{"formula": "cubic iridium monosilicide", "sg": "P2₁3, #198", "xc": "HSE06, intrinsic part, bands filled at 300 K", "intrinsic spin Hall conductivity calculated with HSE06 [ħ/e S/cm]": 33, "SHC for spin along the spin-current direction (HSE06) [ħ/e S/cm]": 28}